Calculated properties

Formula, Space group, Functional, Remark, Result
tetragonal Cs₂PdCl₂F₄, "I4/mmm, #139", DFT (r2SCAN), -, energy above the convex hull 21 meV per atom; cohesive energy per atom 3.32 eV/atom; D_calc 4.22 g/cc
monoclinic C₁₂H₂₀CoN₆O₈S₂, "C2/m, #12", r2SCAN+rVV10, -, energy above the convex hull 340 meV per atom; cohesive energy per atom 4.42 eV/atom; D_calc 1.65 g/cc
tetragonal LiBBr₄, "P4̄2c, #112", r2SCAN+rVV10, -, energy above the convex hull 32 meV per atom; cohesive energy per atom 3.23 eV/atom; D_calc 3.43 g/cc
cubic Fr₂LiDyI₆, "Fm3̄m, #225", r2SCAN+rVV10, 4f levels left out, energy above the convex hull 0.0 meV per atom; D_calc 5.44 g/cc; formation energy E_f calculated with spin–orbit coupling (SOC) -1.636 eV/atom